Computed values

When CaBa₃ (Pm-3m) is calculated with PBEsol, the unit-cell volume is 216.9 Å³ and the number of atoms in the cell is 4.
When paraelectric LiNbO₃ (R-3c) is calculated with PBEsol, the unit-cell volume (hexagonal axes, 30 atoms) is 317.6 Å³.
When Ti₂TaRh (Ama2) is calculated with r2SCAN, the unit-cell volume is 257.1 Å³ and the number of atoms in the cell is 16.
We ran r2SCAN+D3(BJ) on Te₃SeO₈ (Ama2) and found that its unit-cell volume (Z = 4) is 756.4 Å³.
When Ca₇BeMn₈Te₈O₄₈ (P1) is calculated with r2SCAN+U, the unit-cell volume (72 atoms) is 883.4 Å³.
We ran PBE on VMoN₂ (P-6m2) and found that its unit-cell volume is 37.75 Å³, its number of atoms in the cell is 4 and its volume per atom is 9.438 Å³.
When CsGaSe2 (C2/c) is calculated with PET-MAD-S 1.6 (machine-learned potential), the unit-cell volume (16 atoms) is 555.3 Å³.
We ran HSE06 on HfWSi (Pnma) and found that its unit-cell volume (12 atoms) is 197.1 Å³.
We ran r2SCAN+D3(BJ) on AlBNP (P-6m2) and found that its unit-cell volume is 58.43 Å³, its number of atoms in the cell is 4 and its volume per atom is 14.61 Å³.
When Mg₄PdPt (I4/mcm) is calculated with PBE, the unit-cell volume (24 atoms) is 472.8 Å³.
We ran r2SCAN+rVV10 on Na₃PmAc₂Te₆ (C2/m) and found that its unit-cell volume (24 atoms) is 841.2 Å³.
We ran r2SCAN on Ta3Au2 (I4/mmm) and found that its unit-cell volume (10 atoms) is 175.5 Å³ and its volume per atom is 17.55 Å³.
When ZrPt4Zn3 (Pmma) is calculated with r2SCAN, the unit-cell volume (Z = 2) is 245.1 Å³.
We ran r2SCAN+rVV10 on CsTi₃Bi₅ (P6/mmm) and found that its unit-cell volume is 272.1 Å³, its number of formula units Z is 1 and its volume per atom is 30.23 Å³.
When KHfCl₃ (P6₃/mmc) is calculated with PBEsol, the unit-cell volume is 250.9 Å³ and the number of formula units Z is 2.
We ran r2SCAN+rVV10 on BiZnAlS₄ (P4/nnc) and found that its unit-cell volume (28 atoms) is 597.2 Å³.
When NASICON-type Na₄Hf₂Si₃O₁₂ is calculated with r2SCAN, the unit-cell volume (hexagonal axes) is 1598 Å³ and the number of atoms in the cell is 126.
We ran HSE06 on IrPt₂Al₂ (C2/m) and found that its unit-cell volume is 150.1 Å³ and its number of formula units Z is 2.
We ran GFN1-xTB (tight binding) on monoclinic Ga₂O₃ and found that its unit-cell volume (Z = 4) is 223.6 Å³.
We ran PET-MAD-S 1.6 (machine-learned potential) on IrSbS (Pmn2₁) and found that its unit-cell volume is 117.0 Å³, its number of formula units Z is 2 and its volume per atom is 19.50 Å³.
When PdV₂O₆ (C2/c) is calculated with r2SCAN+U+rVV10, the unit-cell volume is 489.2 Å³, the number of atoms in the cell is 36 and the volume per atom is 13.59 Å³.
When Fr₂PBr₅ (I4mm) is calculated with r2SCAN+D3(BJ)-ATM, the unit-cell volume is 639.0 Å³ and the number of formula units Z is 2.
When GaAl₂BN₄ (Cm) is calculated with SevenNet-l3i5 (machine-learned potential), the unit-cell volume (Z = 2) is 155.5 Å³.
When B3 BeTe is calculated with PBE+D3, the unit-cell volume is 174.0 Å³, the number of formula units Z is 4 and the volume per atom is 21.75 Å³.